{"compound": "Cu7O8AsF4", "space_group": "Fdd2, #43", "method": "r2SCAN meta-GGA", "B0 [GPa]": 129}